First-principles data

1. cubic Co1 Cu1 Hf2 (space group Fm-3m, no. 225): hybrid DFT (HSE06) minimum optical phonon frequency ω_min at the Γ point (imaginary modes negative) 29.13 cm⁻¹
2. tetragonal Li1 Rb1 Se1 (space group P4/nmm, no. 129), at 300 kelvin: r2SCAN+rVV10 lattice thermal conductivity along the a axis within a single 100 nm grain 2.2 W/(m·K), lattice thermal conductivity along the b axis within a single 100 nm grain 2.2 W/(m·K), c-axis lattice thermal conductivity of a single 100 nm grain 1.0 W/(m·K)
3. Rb2PrTmS4 (space group P2/m): r2SCAN+rVV10 shifted to the HSE06 gap (remark: 4f levels left out) direct absorption edge (α = 1 μm⁻¹) 3.54 eV, computed absorption threshold measured from the band-gap energy 0.43 eV, direct absorption edge (α = 10 μm⁻¹) 3.76 eV, optical absorption coefficient for vertical transitions at a wavelength of 589 nm 0.00 per μm, theoretical maximum power conversion efficiency of a 0.5 μm thick solar cell from direct absorption 1.4 %
4. orthorhombic Pd1 Pt2 Sr2 (space group Immm, no. 71): DFT (r2SCAN) stiffness coefficient c11 160 GPa, stiffness coefficient c12 82.0 GPa, stiffness coefficient c13 38.4 GPa, stiffness coefficient c22 166 GPa, stiffness coefficient c23 50.0 GPa, stiffness coefficient c33 120 GPa
5. triclinic Ag1 F6 Sn1 (space group P-1, no. 2): DFT (r2SCAN) VB1–VB2 splitting in the spin channel of the VBM 0.27 eV
6. monoclinic Pb3 S3 Se1 Sn1 (space group Cm, no. 8), neutral Pb vacancy (site 6 of 6), 48-site supercell, all Δμ = 0 relative to the elemental phases: SevenNet-l3i5 (machine-learned potential) energy of formation 0.87 eV
7. rhombohedral Hf2 Ir3 Sn2 (space group R3m, no. 160): DFT (r2SCAN) shortest Hf–Ir bond length 2.72 Å, shortest Ir–Sn bond length 2.72 Å
8. Pb2CuO2IBr (space group Cm): r2SCAN+rVV10 shifted to the HSE06 gap computed absorption threshold measured from the band-gap energy 0.37 eV, direct absorption edge (α = 10 μm⁻¹) 1.91 eV, optical absorption coefficient for vertical transitions at a wavelength of 589 nm 13 per μm, theoretical maximum power conversion efficiency of a 0.5 μm thick solar cell from direct absorption 19.7 %
9. monoclinic Ag1 Cd1 In1 S3 (space group Cm, no. 8), H at an interstitial site: r2SCAN+rVV10 with HSE06 band edges transition level ε(+1/0) measured from the VBM 1.23 eV, transition level ε(+1/0) measured down from the CBM 0.02 eV
10. m-HfO2, complex of Nb incorporated on the Hf sublattice and F at an interstitial site: hybrid DFT (HSE06) (remark: Nb_Hf–F_i can rearrange into a lower defect; the host may rearrange around F_i(0); F_i can rearrange into a lower defect) binding energy of the complex ((Nb_Hf–F_i)[+1] from Nb_Hf[+1] + F_i[0], > 0 is attractive) 0.05 eV
11. trigonal Co2 Ga3 (space group P-3m1, no. 164): DFT (r2SCAN) local magnetic moment on Co 0.71 μB
12. TiZnSn (space group Cmmm): DFT (r2SCAN) unscreened intraband plasma energy 3.65 eV, unscreened plasma energy (minimum over polarisation directions) 3.25 eV, lowest plasmon energy 15.50 eV, αs (opaque sample) 46 %, light transmittance τv of a 10 nm layer 22 %, width of the hyperbolic region 0.00 eV